Calculated properties

| formula | space group | functional | result |
|---|---|---|---|
| CeRhIn₅ | P4/mmm, no. 123 | AM05 | conventional cell volume (7 atoms) 159.2 Å³; volume per atom 22.74 Å³ |
| GeSiO₃ | Amm2, no. 38 | MACE-MPA-0 (machine-learned potential) | conventional cell volume 126.4 Å³; number of formula units Z 2 |
| GaAl6PAs6 | Cm | GFN1-xTB (tight binding) | conventional cell volume 613.1 Å³; number of atoms in the cell 28 |
| CaCd3S4 | Pmn21 | r²SCAN+rVV10 | conventional cell volume (Z = 2) 421.3 Å³; volume per atom 26.33 Å³ |
| MnAm₂SbO₇ | Imma, no. 74 | r²SCAN+U | conventional cell volume (Z = 4) 566.7 Å³ |
| Cs₅KAs₂ | P6̄m2, no. 187 | r²SCAN | conventional cell volume 374.8 Å³; number of formula units Z 1 |
| Cs₃Tl₂MgBr₉ | P3̄m1, no. 164 | r²SCAN+rVV10 | conventional cell volume (Z = 1) 529.5 Å³ |
| Ti₃TlH₃ | Pm3̄n, no. 223 | r²SCAN | conventional cell volume 157.8 Å³; number of atoms in the cell 14; volume per atom 11.27 Å³ |